DFT results

Compound & Symmetry & Functional & CIELAB lightness & CIELAB a* & Color parameter b* & C* \\
\hline
ScCo2IrB & P4/mmm & r²SCAN & 76 & 2 & 1 & 2 \\
V$_6$CS$_2$ & C2/m & r²SCAN & 81 & 1 & 4 & 4 \\
In2Sn & C2/m & r²SCAN & 94 & 0.00 & 0.00 & 1 \\
MgZn$_4$Sn & F$\bar{4}$3m & r²SCAN & 96 & 0.00 & 1 & 1 \\
Mg$_4$Ag$_3$Bi & R$\bar{3}$m & r²SCAN & 87 & -2 & 0.00 & 2 \\
CaBe2Ge2-type TbIr₂Si₂ & - & r²SCAN & 76 & 1 & 5 & 5 \\
Ba$_2$MgIr$_2$Ga & Ibam & r²SCAN & 77 & 2 & -3 & 3 \\
SrNi$_3$Cu$_9$ & C2/m & r²SCAN & 81 & 1 & 2 & 3 \\
LaIrCuGa$_5$ & Imm2 & r²SCAN & 80 & 0.00 & 2 & 2 \\
Y$_2$InN & P6$_3$/mmc & r²SCAN & 76 & 1 & 5 & 5 \\
NdNiGa4 & Cmcm & r²SCAN & 82 & 1 & 0.00 & 1 \\
CaScMg$_2$Au$_4$ & R$\bar{3}$m & r²SCAN & 85 & 0.00 & 13 & 13 \\
MoPd3 & I4/mmm & r²SCAN & 84 & 0.00 & -7 & 7 \\
Li$_3$Au & Fm$\bar{3}$m & r²SCAN & 96 & 0.00 & 2 & 2 \\
BaSr & P$\bar{6}$m2 & r²SCAN & 79 & -2 & -8 & 8 \\
CaIn$_5$Al & P4/mmm & r²SCAN & 88 & 3 & 2 & 4 \\